With r2SCAN+rVV10, we obtain for F8H2MgSi in P-1, #2 a volume of the unit cell of 126.1 Å³ and a number of formula units Z of 1.
With EAM (force field), we obtain for AgAl in Pm-3m, #221 a volume of the unit cell (Z = 1) of 35.79 Å³.